Computed values

CsLaZn2Br8 (space group R-3, no. 148); r²SCAN+rVV10; energy above hull 49 meV/atom; cohesive energy 3.27 eV/atom; density 4.36 g/cm³
Na3Ta2NbN6 (space group C2/m, no. 12); r²SCAN; field gradient Vzz (Ta) 6.17 ×10²¹ V/m²; field gradient's asymmetry (Ta) 0.00; quadrupole coupling size (Ta) 473 MHz; highest NQR line (Ta) 101 MHz; field gradient Vzz (Nb) 2.40 ×10²¹ V/m²; field gradient's asymmetry (Nb) 0.01
ErZnTl (space group P63/mmc, no. 194); r²SCAN; formation energy -0.37 eV/atom
V0.75Rh0.25O2 (space group Pmma, no. 51), randomly substituted solid solution; r²SCAN+U (remark: The cell didn't keep the structure that is given, since the atoms of one kind of site moved 0.17 Å together, so its values are those of a distorted form); volume 10.0 Å³/atom
Rb2NiBrCl2I (space group Amm2); r²SCAN; volume 35.2 Å³/atom
ferroelectric tin thiohypodiphosphate, neutral sulfur vacancy defect, lattice site 2a (0.56 0.23 0.96), μ_S at the S-rich limit; r²SCAN; formation energy 1.08 eV
ScRh3Al2 (space group P-3m1, no. 164); r²SCAN; interband ε2 (0.5 eV) 47; interband ε2 (0.75 eV) 38; interband ε2 (1 eV) 33; interband ε2 (1.25 eV) 33; interband ε2 (1.5 eV) 25; interband ε2 (2 eV) 19
IrCuZn4 (space group Cmcm, no. 63); r²SCAN; unscreened plasma energy of free electrons 4.67 eV; least unscreened plasma energy over polarisations 3.78 eV; lowest plasmon 14.82 eV; plasmonic quality −ε1/ε2 at 633 nm 0.02; sunlight absorbed by an opaque piece 43 %; daylight through a 10 nm film 24 %
LuY(BO3)2 (space group R-3); r²SCAN0 (remark: without LO-TO splitting); highest zone-center phonon frequency 1286 cm-1
CdMnSSe (space group Pmm2, no. 25); PBEsol+DMFT; largest lasting moment of a d shell in the paramagnet 4.780 μB; largest instantaneous moment of a d shell 4.802 μB
K2(N3)Cl (space group P4/mbm, no. 127); r²SCAN; energy above hull 27 meV/atom; cohesive energy 3.74 eV/atom; density 2.14 g/cm³
K2HgUI6 (space group R3); HSE06; sizes of the largest moments within atomic spheres (U) 2.04 μB
ordered KI1.5Cl0.5 (space group P-1, no. 2); PBEsol (remark: doubtful); mean electron effective mass 0.62 m_e
Sr2MnRh2 (space group Immm, no. 71); r²SCAN; resistivity times mean free path along worst axis 34.7 ×10⁻¹⁶ Ω m²
Nd5Pd2Bi (space group I4/mcm, no. 140); r²SCAN; mean energy of a set of vacancies 0.80 eV
Ti5Ag3 (space group P-4m2); vdW-DF (remark: doubtful: it includes the strain energy of another functional's geometry); formation energy 0.12 eV/atom
MgGaVO4 (space group P4122, no. 91); r²SCAN+U; shear modulus 94.7 GPa; Young's modulus 244 GPa; Poisson ratio 0.29; density 4.81 g/cm³; hydrostatic bulk modulus 193 GPa; universal anisotropy index 0.20
Zr4In3Al (space group P4/mmm); r²SCAN (remark: metallic, and in good metals electrons carry most of the heat); bulk over shear modulus 1.86; longitudinal sound speed 4.95 km/s; transverse sound speed 2.77 km/s; mean sound speed 3.08 km/s; Debye temperature 331 K; minimum lattice thermal conductivity 0.76 W/(m K)
SrAgAsO4 (space group Cmcm, no. 63), nitrogen atom occupying an oxygen lattice site, site (0, 0.25, 0.56), multiplicity 8, Wyckoff letter f; r²SCAN with HSE06 band edges; transition level above valence band (+1/0) 0.81 eV; transition level below conduction band (+1/0) 2.32 eV; transition level above valence band (0/-1) 1.60 eV; transition level below conduction band (0/-1) 1.52 eV
Au6Sn2Sb (space group C2/m, no. 12); r²SCAN; reflectance (450 nm) 71 %; reflectance (550 nm) 73 %; reflectance (633 nm) 72 %; reflectance (650 nm) 73 %
Ru3Al2Si3 (space group P-1, no. 2), magnesium atom occupying an aluminum lattice site, Wyck. 2i, x/a = 0.05, y/b = 0.64, z/c = 0.27; r²SCAN with HSE06 band edges; transition level above valence band (0/-1) 0.00 eV; transition level below conduction band (0/-1) 0.60 eV
Ba2Sr2Au (space group P4/mmm); r²SCAN; unscreened plasma energy of free electrons 2.40 eV; lowest plasmon 3.95 eV; width of clear window above plasmon 0.09 eV; plasmonic quality −ε1/ε2 at 633 nm 0.80; sunlight absorbed by an opaque piece 40 %; daylight through a 10 nm film 53 %
La4FeGa3O12 (space group P-1, no. 2); r²SCAN+U; electrons per atom (filled shells, Ga 4s) 0.5; band centre from the valence band top (filled shells, Ga 4s) -6.30 eV; electrons per atom (filled shells, Ga 4p) 0.7; band centre from the valence band top (filled shells, Ga 4p) -4.02 eV; electrons per atom (filled shells, O 2p) 4.9; band centre from the valence band top (filled shells, O 2p) -2.36 eV
Li7In2 (space group P-3m1, no. 164); r²SCAN; interband ε2 (3 eV) 8.9; interband ε2 (5 eV) 2.8